Computed values

| Compound | Theory | Remark | Result |
|---|---|---|---|
| GaSb0.125As0.875/Al0.5In0.5As heterojunction, (001) orientation, at the in-plane lattice constant of InP | HSE06 + SOC | - | CBO (Al0.5In0.5As relative to GaSb0.125As0.875) 0.316 eV; VBO (GaSb0.125As0.875 relative to Al0.5In0.5As) 0.545 eV; calculated E_g(GaSb0.125As0.875) 0.569 eV; calculated E_g(Al0.5In0.5As) 1.429 eV |
| In0.875Ga0.125As0.875P0.125/In0.625Al0.375As0.75P0.25 heterojunction, (001) orientation, at the in-plane lattice constant of InP | HSE06 + SOC | - | CBO (In0.625Al0.375As0.75P0.25 relative to In0.875Ga0.125As0.875P0.125) 0.560 eV; VBO (In0.875Ga0.125As0.875P0.125 relative to In0.625Al0.375As0.75P0.25) 0.324 eV; calculated E_g(In0.875Ga0.125As0.875P0.125) 0.485 eV; calculated E_g(In0.625Al0.375As0.75P0.25) 1.369 eV |
| InSb/InSb0.8125As0.1875 heterojunction, (001) orientation, at the in-plane lattice constant of InAs0.0625Sb0.9375 | HSE06 + SOC | a layer has next to no gap | CBO (InSb0.8125As0.1875 relative to InSb) -0.234 eV; VBO (InSb relative to InSb0.8125As0.1875) 0.0529 eV; calculated E_g(InSb) 0.0915 eV; calculated E_g(InSb0.8125As0.1875) -0.0898 eV |
| In0.0625Al0.625Ga0.3125N/Al0.6875In0.3125N heterojunction, (0001) orientation, at the in-plane lattice constant of GaN | HSE06 + SOC | - | CBO (Al0.6875In0.3125N relative to In0.0625Al0.625Ga0.3125N) -0.771 eV; calculated E_g(In0.0625Al0.625Ga0.3125N) 4.174 eV; calculated E_g(Al0.6875In0.3125N) 2.908 eV |
| AlAs/AlSb0.125As0.875 heterojunction, (001) orientation, at the in-plane lattice constant of AlAs | HSE06 + SOC | - | CBO (AlSb0.125As0.875 relative to AlAs) -0.0481 eV; VBO (AlAs relative to AlSb0.125As0.875) -0.298 eV; calculated E_g(AlAs) 1.99 eV; calculated E_g(AlSb0.125As0.875) 1.65 eV |
| β-AlGa0.75In0.25O3/β-Al0.5In0.25Ga1.25O3 heterojunction, (−201) orientation, at the in-plane lattice constant of β-Ga2O3 | a dielectric-dependent hybrid + SOC | - | CBO (β-Al0.5In0.25Ga1.25O3 relative to β-AlGa0.75In0.25O3) -0.351 eV; calculated E_g(β-AlGa0.75In0.25O3) 5.746 eV; calculated E_g(β-Al0.5In0.25Ga1.25O3) 5.183 eV |
| Al0.6875Ga0.3125As0.875P0.125/Ga0.8125Al0.1875As heterojunction, (110) orientation, at the in-plane lattice constant of GaAs | HSE06 + SOC | - | CBO (Ga0.8125Al0.1875As relative to Al0.6875Ga0.3125As0.875P0.125) -0.105 eV; VBO (Al0.6875Ga0.3125As0.875P0.125 relative to Ga0.8125Al0.1875As) -0.334 eV; calculated E_g(Al0.6875Ga0.3125As0.875P0.125) 1.97 eV; calculated E_g(Ga0.8125Al0.1875As) 1.53 eV |
| MgS/Mg0.75Hg0.25S heterojunction, (001) orientation, at the in-plane lattice constant of GaAs | HSE06 + SOC | - | CBO (Mg0.75Hg0.25S relative to MgS) -1.024 eV; VBO (MgS relative to Mg0.75Hg0.25S) -0.631 eV; calculated E_g(MgS) 4.534 eV; calculated E_g(Mg0.75Hg0.25S) 2.880 eV |
| ZnSe/Hg0.3125Zn0.6875S0.5625Se0.4375 heterojunction, (110) orientation, at the in-plane lattice constant of GaAs | HSE06 + SOC | - | CBO (Hg0.3125Zn0.6875S0.5625Se0.4375 relative to ZnSe) -0.668 eV; VBO (ZnSe relative to Hg0.3125Zn0.6875S0.5625Se0.4375) 0.004 eV; calculated E_g(ZnSe) 2.318 eV; calculated E_g(Hg0.3125Zn0.6875S0.5625Se0.4375) 1.654 eV |
| PbTiO3/KNb0.25Ta0.75O3 heterojunction, (001) orientation, at the in-plane lattice constant of SrTiO3 | a dielectric-dependent hybrid + SOC | this method failed a lab check: barrier for electrons | CBO (KNb0.25Ta0.75O3 relative to PbTiO3) -0.116 eV |
| Ga0.625In0.375As/GaSb0.6875As0.3125 heterojunction, (001) orientation, at the in-plane lattice constant of InP | HSE06 + SOC | - | CBO (GaSb0.6875As0.3125 relative to Ga0.625In0.375As) 0.562 eV; VBO (Ga0.625In0.375As relative to GaSb0.6875As0.3125) -0.512 eV; calculated E_g(Ga0.625In0.375As) 0.602 eV; calculated E_g(GaSb0.6875As0.3125) 0.652 eV |
| Ge0.84375Si0.15625/Ge0.40625Si0.59375 heterojunction, (001) orientation, at the in-plane lattice constant of Ge | HSE06 + SOC | - | CBO (Ge0.40625Si0.59375 relative to Ge0.84375Si0.15625) -0.461 eV; VBO (Ge0.84375Si0.15625 relative to Ge0.40625Si0.59375) 0.231 eV; calculated E_g(Ge0.84375Si0.15625) 0.844 eV; calculated E_g(Ge0.40625Si0.59375) 0.614 eV |
| InAs0.125P0.5625Sb0.3125/InAs0.25P0.4375Sb0.3125 heterojunction, (001) orientation, at the in-plane lattice constant of InAs0.1875P0.5Sb0.3125 | HSE06 + SOC | - | CBO (InAs0.25P0.4375Sb0.3125 relative to InAs0.125P0.5625Sb0.3125) -0.0379 eV; VBO (InAs0.125P0.5625Sb0.3125 relative to InAs0.25P0.4375Sb0.3125) -0.0375 eV |
| CdTe/Cd0.4375Hg0.5625Te heterojunction, (110) orientation, at the in-plane lattice constant of CdTe | HSE06 + SOC | - | CBO (Cd0.4375Hg0.5625Te relative to CdTe) -0.672 eV; VBO (CdTe relative to Cd0.4375Hg0.5625Te) -0.278 eV; calculated E_g(CdTe) 1.266 eV; calculated E_g(Cd0.4375Hg0.5625Te) 0.316 eV |
| Al0.0625In0.9375As/AlSb heterojunction, (110) orientation, at the in-plane lattice constant of GaSb | HSE06 + SOC | - | CBO (AlSb relative to Al0.0625In0.9375As) 1.362 eV; VBO (Al0.0625In0.9375As relative to AlSb) -0.262 eV; calculated E_g(Al0.0625In0.9375As) 0.334 eV; calculated E_g(AlSb) 1.433 eV |
| In0.1875Al0.5625Ga0.25Sb/Al0.125Ga0.875As0.0625Sb0.9375 heterojunction, (001) orientation, at the in-plane lattice constant of GaAs0.0625Sb0.9375 | HSE06 + SOC | - | CBO (Al0.125Ga0.875As0.0625Sb0.9375 relative to In0.1875Al0.5625Ga0.25Sb) -0.383 eV; VBO (In0.1875Al0.5625Ga0.25Sb relative to Al0.125Ga0.875As0.0625Sb0.9375) -0.0808 eV; calculated E_g(In0.1875Al0.5625Ga0.25Sb) 1.16 eV; calculated E_g(Al0.125Ga0.875As0.0625Sb0.9375) 0.699 eV |